Computed values

C24H23BrO3 [P1, triclinic]
functional: HSE06
computed Eg^dir: 3.74 eV
computed E_gap with SO coupling: 3.64 eV

SnIn5Sr5 [P-6m2, hexagonal]
functional: r²SCAN
mean atoms-in-molecules (AIM) charge on Sr: 1.28 e
mean atoms-in-molecules (AIM) charge on In: -0.81 e
mean atoms-in-molecules (AIM) charge on Sn: -2.33 e

In2BaAs2 [P2/m, monoclinic]
functional: r2SCAN+rVV10
modulus of elasticity in shear: 29.6 GPa
E-modulus: 73.3 GPa
Poisson's ratio σ: 0.24
density ρ: 5.81 g/cc
modulus of hydrostatic compression: 46.2 GPa
universal elastic anisotropy (AU): 0.78

Ni3Ga2S2 [R-3m]
functional: r²SCAN
per-atom electron population of the occupied Ni(3d) states: 8.8
centre of gravity of the occupied Ni 3d states with respect to the Fermi energy: -2.38 eV
per-atom electron population of the occupied Ga(4s) states: 1.4
centre of gravity of the occupied Ga 4s states with respect to the Fermi energy: -6.31 eV
per-atom electron population of the occupied Ga(4p) states: 2.0
per-atom electron population of the occupied S(3p) states: 4.4

CoSb2F12 [P-1]
functional: r2SCAN+U+rVV10
layer thickness d (between outermost atomic centres): 7.34 Å
basal spacing of the crystal: 8.12 Å
d_min (interlayer, atom to atom): 2.82 Å

Fe3Ac2Si4 [Cmcm, orthorhombic], double counting: fixed, bands: pbesol, kelvin: 600
functional: PBEsol+DMFT at 600 K with a fixed double counting
magnetic-ion character at the poorer band edge in DMFT, set to 0 if gapless or if a wide band determines the gap: 0.00 %

CoVGe [P4/nmm, tetragonal]
functional: RPA@r2SCAN
remark: doubtful: it includes the strain energy of another functional's geometry
formation energy per atom: 0.0 eV atom⁻¹

Cu4Hf3Si2 [P-62m, hexagonal]
functional: PBEsol + SOC
plasma frequency: 2.3 eV
root mean square electron velocity on the Fermi surface: 0.27 ×10⁶ m/s
Allen–Dynes logarithmically averaged phonon energy: 17 meV
ħω̄_2: 22 meV
product λ⟨ω²⟩ of electron-phonon coupling strength and mean-square phonon energy: 140 meV²
phonon energy at 50% of the integrated e-ph coupling strength λ: 17 meV

Nb3CuO8 [P2_1/c, monoclinic]
functional: rVV10
formation energy per atom: -2.6 eV atom⁻¹

Bi3InTl2 [P4/mmm, tetragonal]
functional: GGA-PBEsol
formation energy per atom: 0.0 eV atom⁻¹

Bi2CaS4 [Pnma, orthorhombic], calculated at 300 K
functional: r2SCAN+rVV10
lattice thermal conductivity along the a axis: 1.1 W m-1 K-1
phonon thermal conductivity along b: 2.4 W m-1 K-1
lattice part of the thermal conductivity along c: 1.0 W m-1 K-1

Li4O3H3Cl [P2_1/m, monoclinic]
functional: r²SCAN
√⟨u²⟩ per Cartesian component for Li at 298 K: 0.142 Å
√⟨u²⟩ per Cartesian component for O at 298 K: 0.131 Å
√⟨u²⟩ per Cartesian component for H at 298 K: 0.197 Å
√⟨u²⟩ per Cartesian component for Cl at 298 K: 0.142 Å